Calculated properties

CaGa2S4 (Cccm) / r2SCAN / C44 13.7 GPa / C55 25.1 GPa / C66 28.6 GPa
Sr3Cu2P4 (C2/m) / r2SCAN / C44 24.0 GPa / C55 42.3 GPa / C66 22.3 GPa / C15 0.8 GPa / C25 -12.1 GPa / C35 -5.5 GPa
TmPdGe (Imm2, #44) / r2SCAN / C44 45.7 GPa / C55 60.7 GPa / C66 44.8 GPa
BaSiS3 (C2/c, #15) / r²SCAN+rVV10 / C44 20.9 GPa / C55 20.7 GPa / C66 12.9 GPa / C15 -1.5 GPa / C25 -1.6 GPa / C35 0.3 GPa
MnC4N6 (P42/mnm, #136) / r2SCAN / C11 19.8 GPa / C12 19.3 GPa / C13 36.0 GPa / C33 158 GPa / C44 5.9 GPa / C66 16.3 GPa
Cr4OF11 (P2, #3) / r²SCAN+U / C44 31.3 GPa / C55 33.8 GPa / C66 102 GPa / C15 -14.0 GPa / C25 -10.8 GPa / C35 -21.7 GPa
Ag2GeTe2Se (Cmc21, #36) / r²SCAN+rVV10 / C44 9.3 GPa / C55 12.7 GPa / C66 12.4 GPa
Y2Au2Bi (P4/mbm) / r²SCAN+rVV10 / C11 117 GPa / C12 77.0 GPa / C13 74.6 GPa / C33 113 GPa / C44 31.8 GPa / C66 36.8 GPa
Ir2TiGe (I4/mmm, #139) / r2SCAN / C11 303 GPa / C12 286 GPa / C13 173 GPa / C33 421 GPa / C44 64.0 GPa / C66 194 GPa
Mn5B6 (Cmmm, #65) / r2SCAN / C44 186 GPa / C55 205 GPa / C66 206 GPa
SrSc2In3 (P4/mmm) / r2SCAN / C11 62.8 GPa / C12 47.6 GPa / C13 44.4 GPa / C33 76.5 GPa / C44 45.3 GPa / C66 48.1 GPa
Mg5Au4Ge (P4/mmm) / r2SCAN / C11 103 GPa / C12 75.5 GPa / C13 74.8 GPa / C33 94.2 GPa / C44 41.3 GPa / C66 46.7 GPa
La2CoNi3 (R-3m, #166) / r2SCAN / C11 127 GPa / C12 70.5 GPa / C13 77.5 GPa / C33 139 GPa / C44 19.0 GPa / C14 0.8 GPa
Sc4HfIn5 (P4/mmm, #123) / r2SCAN / C11 122 GPa / C12 56.6 GPa / C13 55.8 GPa / C33 127 GPa / C44 65.4 GPa / C66 48.2 GPa
La(SeO3)F (P21/c, #14) / r2SCAN / C11 166 GPa / C12 33.2 GPa / C13 33.6 GPa / C22 110 GPa / C23 20.1 GPa / C33 96.7 GPa
ScPSe4 (P-1) / r²SCAN+rVV10 / C11 80.3 GPa / C12 8.8 GPa / C13 12.4 GPa / C22 65.0 GPa / C23 7.1 GPa / C33 27.3 GPa